monoclinic ThSiPO2N3 (P21/c) / r2SCAN meta-GGA / magnetic moment per formula unit 0.00 μB
NaTh2Se4S2 (Immm) / r2SCAN+rVV10 / magnetic moment per formula unit 0.00 μB
monoclinic HgAlCrF5 (C2/c) / r2SCAN+U / total spin moment 0.00 μB/formula unit
monoclinic AuMnS2 (P2/c) / GGA-PBEsol (remark: another spin order may be lower) / total magnetic moment per formula unit 2.02 μB